Simulation summary

Q: What does r²SCAN give for HfZrAs (P-62m)?
A: The shortest Hf–As bond length is 2.65 Å and the shortest Zr–As bond length is 2.91 Å.

Q: What does r²SCAN give for orthorhombic Zn$_{3}$LaAs$_{3}$ (Ama2)?
A: The main component V$_{zz}$ of the EFG tensor at La is 3.24 ×10²¹ V/m², the η$_{Q}$(La) is 0.03, the magnitude of the La quadrupole coupling constant is 16.1 MHz and the highest NQR transition frequency for La is 3.46 MHz.

Task: estimate the r²SCAN result for tetragonal MoAl$_{2}$O$_{6}$ (P4$_{2}$/mnm).
Answer: one-dimensional rms displacement of Al atoms at 0 K 0.044 Å, one-dimensional rms displacement of Mo atoms at 0 K 0.031 Å and one-dimensional rms displacement of O atoms at 0 K 0.051 Å

Q: What does r2SCAN+rVV10 give for La7BiBr12 (R-3m)?
A: The imaginary part of the dielectric constant due to interband transitions at 3 eV is 4.0 and the imaginary part of the dielectric constant due to interband transitions at 5 eV is 2.3.

Q: What does r2SCAN+U give for orthorhombic VTaO$_{4}$ (Cmmm)?
A: The antiferromagnetic transition temperature is 50 K, the mean-field ordering temperature is 76 K, the paramagnetic Curie temperature θ$_{p}$ is 30 K, the magnon energy bandwidth is 32 meV, the maximum magnon velocity is 5.9 km s⁻¹ and the slowest magnon speed is 2.0 km s⁻¹.

Task: estimate the r²SCAN result for tetragonal Al$_{3}$GaPd$_{4}$La$_{2}$ (P$\bar{4}$m2).
Answer: heat of formation -0.9 eV per atom

Task: estimate the r2SCAN+rVV10 result for monoclinic C$_{6}$H$_{4}$ClN$_{3}$O$_{5}$ (P2$_{1}$/c).
Answer: average Bader charge of C 0.53 e, average Bader charge of H 0.10 e, average Bader charge of O -0.60 e, average Bader charge of N -0.15 e and average Bader charge of Cl -0.17 e

Q: What does r²SCAN give for monoclinic AlBiS$_{2}$ (C2/c)?
A: The N(E$_{F}$) with SOC is 0.12 per eV per atom.

Q: What does r2SCAN+U+rVV10 give for monoclinic MoMgF$_{6}$ (C2/m)?
A: The shortest Mo–F bond length is 1.94 Å and the shortest Mg–F bond length is 1.96 Å.

Q: What does r²SCAN give for a (10$\bar{1}$2) slab of hexagonal BaZnCO$_{3}$F$_{2}$ (P6$_{3}$/m) (F-terminated, with O beneath)?
A: The occupied surface-state energy referenced to the valence band top is 0.97 eV, the bulk CBM minus lowest unoccupied surface-state energy is 0.25 eV and the azimuthally averaged tensile surface stress is -0.1 N/m.

Q: What does rVV10 give for trigonal Ga$_{7}$InSe$_{6}$S$_{2}$ (P3m1) (at a pressure of 1 GPa)?
A: The softest optical mode frequency at q = 0 (negative if unstable) is 15.37 cm^-1.

Q: What does r²SCAN give for tetragonal TaTiSi$_{2}$P$_{2}$ (P4mm) (remark: metallic, and in good metals electrons carry most of the heat)?
A: The carrier thermal conductivity LσT at 300 K calculated with PBEsol is 36 W/m-K, the K/μ is 1.82, the longitudinal wave speed c$_{L}$ is 6.62 km s⁻¹, the S-wave velocity V$_{S}$ is 3.73 km s⁻¹, the average speed of sound is 4.15 km s⁻¹, the Debye temperature T$_{D}$ is 502 K and the theoretical minimum κ$_{L}$ is 1.3 W/m-K.